First-principles data

r2SCAN + SOC run on tetragonal TaCrPt6 intermetallic [P4/mmm, tetragonal] finished: Cr orbital moment for magnetization along the c axis = 0.074 μB
r2SCAN + SOC run on tetragonal NbV2Fe3 intermetallic [P4/mmm, tetragonal] finished: V orbital moment for magnetization along the c axis = -0.022 μB, μ_orb of Nb (spins ∥ a) = -0.008 μB, μ_orb of V (spins ∥ a) = -0.024 μB
r2SCAN + SOC run on CoIr2Al3 [P4/mmm] finished: Co orbital moment for magnetization along the c axis = 0.021 μB
r2SCAN + SOC run on FeNiSi2 [Cm] finished: Ni orbital moment for magnetization along the b axis = 0.003 μB
r2SCAN + SOC run on monoclinic Hf2CoNi6 intermetallic [C2/m, monoclinic] finished: Hf orbital magnetic moment (spin quantization axis along [0.31 0 1]) = -0.003 μB, Co orbital magnetic moment (spin quantization axis along [0.31 0 1]) = 0.076 μB, Co orbital moment for magnetization along the b axis = 0.087 μB
r2SCAN + SOC run on trigonal molybdenum manganese gallium carbide (MoMn3Ga2C2) [P3m1, trigonal] finished: Mo orbital moment for magnetization along the c axis = -0.001 μB, μ_orb of Mo (spins ∥ a) = -0.003 μB
r2SCAN + SOC run on orthorhombic WCrNiIr intermetallic [Pmmm, orthorhombic] finished: Ni orbital moment for magnetization along the b axis = 0.023 μB, μ_orb of Cr (spins ∥ a) = -0.027 μB
r2SCAN + SOC run on hexagonal yttrium chromium gallium germanide (Y3CrGa3Ge2) [P-62m, hexagonal] finished: μ_orb of Y (spins ∥ a) = -0.001 μB